Computed values

Formula; Symmetry; Theory; Lowest zone-centre optic mode frequency (negative when imaginary) [cm⁻¹]
ε-indium monoselenide; P-6m2, hexagonal; PET-OMAD-S+D3(BJ) (machine-learned potential); 24.09